Calculated properties

We ran r²SCAN on Cu4 P3 Se4 (P-1, no. 2) and found that its ΔE_hull is 7 meV atom⁻¹, its cohesive energy is 3.45 eV atom⁻¹ and its mass per unit volume is 4.98 g/cc.
When Ba2AgGa3 (Fmmm) is calculated with r²SCAN, the D(EF) is 0.55 per eV per atom.
When Al3 Mn2 Si2 (Cm, no. 8) is calculated with r²SCAN, the E_form is -0.14 eV atom⁻¹.
When D019 Mn3Ge (+2.4% (0001) biaxial strain, out-of-plane dimension fixed) is calculated with r²SCAN, the net magnetic moment μ is 2.74 μ_B/atom. As measured, unstrained Mn3Ge (D0_22, I4/mmm) has a saturation moment per atom of 0.23 μB (298 K, composition Mn3.4Ge).
We ran SevenNet-l3i5 (machine-learned potential) on Er2BiTe (R-3m) (on the lattice of Y2BiTe) and found that its softest optical mode frequency at q = 0 (negative if unstable) is 57.89 cm⁻¹.
We ran r²SCAN on Be1 S2 Zn1 (I-42d, no. 122) (temperature: 600 K) and found that its size of cubic forces relative to harmonic forces in per cent for classical thermal motion is 25, its percentage contribution of four-phonon processes to the scattering of heat-carrying phonons is 13 and its tunnelling contribution as a percentage of thermal conductivity is 2.
When Co1 Ga1 Sr1 (P4/nmm, no. 129) is calculated with r²SCAN+rVV10, the E_form is -0.19 eV atom⁻¹.
When Al4 Gd4 O11 (Pm, no. 6) is calculated with r²SCAN, the one-dimensional rms displacement of Gd atoms at 298 K is 0.065 Å, the one-dimensional rms displacement of Al atoms at 298 K is 0.058 Å and the one-dimensional rms displacement of O atoms at 298 K is 0.070 Å.
We ran HSE06 on Nd3CuSiS7 (P63) (remark: 4f levels left out) and found that its calculated smallest direct band-gap energy Eg,dir is 2.71 eV.
We ran r²SCAN on Au1 Ba2 Ge3 Pd4 (P-4m2, no. 115) and found that its distance between the nearest palladium and germanium atoms is 2.54 Å, its distance between the nearest palladium and gold atoms is 2.71 Å and its distance between the nearest barium and palladium atoms is 3.39 Å.
When a cation-ordered wurtzite Zn3WN4(010) slab (outermost layer Zn2N2, subsurface ZnWN, from the bulk band edges) is calculated with HSE06, the E_vac − E_CBM is 2.33 eV.
We ran r²SCAN on C1 N1 S2 Y4 (P-3m1, no. 164) and found that its interband contribution to ε2 at 0.5 eV is 6.8, its interband contribution to ε2 at 0.75 eV is 5.1, its interband contribution to ε2 at 1 eV is 0.06, its interband contribution to ε2 at 1.25 eV is 0.42, its interband contribution to ε2 at 1.5 eV is 2.2 and its interband contribution to ε2 at 2 eV is 4.5.